DFT results

Compound & Space group & Theory & Remark & Result \\
\hline
Fe1 Ho3 O6 & R-3, #148 & Boltzmann equation in r2SCAN & without scattering by spins & ratio of maximum to minimum directional lattice thermal conductivity at 300 K from the Boltzmann transport equation with the r2SCAN functional 1.21; smallest eigenvalue of the κ_L tensor at 300 K (r2SCAN-BTE) 7.13 W/m·K; mean κ_lat at T = 300 K obtained by solving the phonon Boltzmann equation with r2SCAN force constants 8.12 W/m·K; direction-averaged κ_L (r2SCAN, 300 K, 20 nm grains) 2.56 W/m·K \\
Ca1 Co1 N2 Sr1 & C2/m, #12 & Boltzmann equation in r2SCAN & without scattering by spins & ratio of maximum to minimum directional lattice thermal conductivity at 300 K from the Boltzmann transport equation with the r2SCAN functional 1.93; smallest eigenvalue of the κ_L tensor at 300 K (r2SCAN-BTE) 4.44 W/m·K; r²SCAN-calculated mean κ_ph at 300 K 6.72 W/m·K \\